1. BaIrSi2 in R-3m, no. 166: DFT (r2SCAN) states at the Fermi level 0.65 per eV per atom